Formula	Symmetry	Method	Result
intermetallic Zr2Fe2Ga	P4/mbm	r²SCAN	principal EFG component V_zz at the Zr site 5.57 ×10²¹ V/m²; η_Q(Zr) 0.67; magnitude of e²qQ/h at the Zr site 23.7 MHz; highest Zr NQR frequency 6.63 MHz; principal EFG component V_zz at the Fe site 3.19 ×10²¹ V/m²; η_Q(Fe) 0.19
K2Cu2MgSe4 (potassium copper magnesium selenide)	C2/m	r²SCAN	principal EFG component V_zz at the K site -1.11 ×10²¹ V/m²; η_Q(K) 0.26; magnitude of e²qQ/h at the K site 1.61 MHz; highest K NQR frequency 0.816 MHz; principal EFG component V_zz at the Cu site -4.00 ×10²¹ V/m²; η_Q(Cu) 0.80
KCuZrTe2Se	Cmcm	r²SCAN+rVV10	principal EFG component V_zz at the K site 0.65 ×10²¹ V/m²; η_Q(K) 0.08; magnitude of e²qQ/h at the K site 0.949 MHz; highest K NQR frequency 0.475 MHz; principal EFG component V_zz at the Cu site 1.87 ×10²¹ V/m²; η_Q(Cu) 0.78
CuCrGeS4	Imma	r²SCAN	principal EFG component V_zz at the Cu site -1.00 ×10²¹ V/m²; η_Q(Cu) 0.80; magnitude of e²qQ/h at the Cu site 5.31 MHz; highest Cu NQR frequency 2.92 MHz; principal EFG component V_zz at the Cr site -0.68 ×10²¹ V/m²; η_Q(Cr) 0.26
intermetallic Pd2CuIn3	P4/mmm	r²SCAN	principal EFG component V_zz at the Pd site -0.69 ×10²¹ V/m²; η_Q(Pd) 0.00; magnitude of e²qQ/h at the Pd site 11.1 MHz; highest Pd NQR frequency 3.32 MHz; principal EFG component V_zz at the Cu site -1.37 ×10²¹ V/m²; η_Q(Cu) 0.00
intermetallic Mg3MnNi8	R3m	r²SCAN	principal EFG component V_zz at the Mn site -0.26 ×10²¹ V/m²; η_Q(Mn) 0.00; magnitude of e²qQ/h at the Mn site 2.06 MHz; highest Mn NQR frequency 0.619 MHz
intermetallic Pt3CuGa	C2/c	r²SCAN	principal EFG component V_zz at the Cu site 1.32 ×10²¹ V/m²; magnitude of e²qQ/h at the Cu site 7.03 MHz; highest Cu NQR frequency 3.54 MHz; principal EFG component V_zz at the Ga site -2.55 ×10²¹ V/m²; η_Q(Ga) 0.27
KCo3Fe(PO4)3	Pnnm	r²SCAN+U	principal EFG component V_zz at the K site 2.48 ×10²¹ V/m²; η_Q(K) 0.60; magnitude of e²qQ/h at the K site 3.61 MHz; highest K NQR frequency 1.91 MHz; principal EFG component V_zz at the Fe site 16.7 ×10²¹ V/m²; η_Q(Fe) 0.88
Ca2Pt4Ga3Sb (calcium platinum gallium antimonide)	P-4m2	r²SCAN	principal EFG component V_zz at the Ca site 0.92 ×10²¹ V/m²; η_Q(Ca) 0.65; magnitude of e²qQ/h at the Ca site 0.911 MHz; highest Ca NQR frequency 0.186 MHz; principal EFG component V_zz at the Sb site -11.1 ×10²¹ V/m²; η_Q(Sb) 0.00
Pd8GaTe2 (palladium gallium telluride)	Immm	r²SCAN	principal EFG component V_zz at the Ga site 5.32 ×10²¹ V/m²; η_Q(Ga) 0.67; magnitude of e²qQ/h at the Ga site 22.0 MHz; highest Ga NQR frequency 11.8 MHz; principal EFG component V_zz at the Te site -2.40 ×10²¹ V/m²; η_Q(Te) 0.75
ZrIr2Si2 (zirconium iridium silicide)	P4/nmm	r²SCAN	principal EFG component V_zz at the Zr site 4.77 ×10²¹ V/m²; η_Q(Zr) 0.00; magnitude of e²qQ/h at the Zr site 20.3 MHz; highest Zr NQR frequency 6.09 MHz
CuScOSe	P4/nmm	r²SCAN	principal EFG component V_zz at the Se site 7.78 ×10²¹ V/m²; η_Q(Se) 0.00
Pd5AgAu2	Pbam	r²SCAN	principal EFG component V_zz at the Ag site -0.62 ×10²¹ V/m²
intermetallic Mn5NiPd6	Immm	r²SCAN	principal EFG component V_zz at the Ni site -6.84 ×10²¹ V/m²; η_Q(Ni) 0.38; magnitude of e²qQ/h at the Ni site 26.8 MHz; highest Ni NQR frequency 13.7 MHz
copper hydroxide fluoride (Cu(OH)F)	P2_1/c	r²SCAN+U+rVV10	principal EFG component V_zz at the F site 5.83 ×10²¹ V/m²; η_Q(F) 0.51
C9H15NO7S	P1	r²SCAN+rVV10	principal EFG component V_zz at the N site -9.13 ×10²¹ V/m²; η_Q(N) 0.50; magnitude of e²qQ/h at the N site 4.51 MHz; highest N NQR frequency 3.94 MHz; principal EFG component V_zz at the S site 6.56 ×10²¹ V/m²; η_Q(S) 0.54
La2Au4SnGe3	P-4m2	r²SCAN	principal EFG component V_zz at the La site 4.26 ×10²¹ V/m²; η_Q(La) 0.25; magnitude of e²qQ/h at the La site 21.2 MHz; highest La NQR frequency 4.52 MHz; principal EFG component V_zz at the Sn site -14.8 ×10²¹ V/m²; η_Q(Sn) 0.00
KMoO2F3	Imma	r²SCAN	principal EFG component V_zz at the K site 2.02 ×10²¹ V/m²; η_Q(K) 0.82; magnitude of e²qQ/h at the K site 2.95 MHz; highest K NQR frequency 1.63 MHz; principal EFG component V_zz at the Mo site -6.85 ×10²¹ V/m²; η_Q(Mo) 0.53
LaIrO5 (lanthanum iridium oxide)	P-1	r²SCAN	principal EFG component V_zz at the La site 5.72 ×10²¹ V/m²; η_Q(La) 0.03; magnitude of e²qQ/h at the La site 28.5 MHz; highest La NQR frequency 6.10 MHz
Sc2WRu5B2 (scandium tungsten ruthenium boride)	P4/mbm	r²SCAN	principal EFG component V_zz at the B site 0.06 ×10²¹ V/m²; η_Q(B) 0.13; magnitude of e²qQ/h at the B site 0.061 MHz; highest B NQR frequency 0.030 MHz
YCu2Sn2	C2/m	r²SCAN	principal EFG component V_zz at the Y site 3.48 ×10²¹ V/m²; η_Q(Y) 0.86; principal EFG component V_zz at the Cu site 1.65 ×10²¹ V/m²; η_Q(Cu) 0.84; magnitude of e²qQ/h at the Cu site 8.79 MHz; highest Cu NQR frequency 4.88 MHz
C8H12Cl6N4O2Re	P21/c	r²SCAN+rVV10	principal EFG component V_zz at the Re site 4.54 ×10²¹ V/m²; η_Q(Re) 0.88; magnitude of e²qQ/h at the Re site 213 MHz; highest Re NQR frequency 57.4 MHz; principal EFG component V_zz at the O site -14.6 ×10²¹ V/m²; η_Q(O) 0.73
BaLa2Mg3	P4/mmm	r²SCAN	principal EFG component V_zz at the Ba site -8.53 ×10²¹ V/m²; η_Q(Ba) 0.00; magnitude of e²qQ/h at the Ba site 48.7 MHz; highest Ba NQR frequency 24.3 MHz; principal EFG component V_zz at the La site 3.88 ×10²¹ V/m²; η_Q(La) 0.00
Cs2ThCl4F2	C2/m	r²SCAN+rVV10	principal EFG component V_zz at the Cs site 4.85 ×10²¹ V/m²; η_Q(Cs) 0.77; magnitude of e²qQ/h at the Cs site 0.402 MHz; highest Cs NQR frequency 0.081 MHz; principal EFG component V_zz at the Th site -43.4 ×10²¹ V/m²; η_Q(Th) 0.20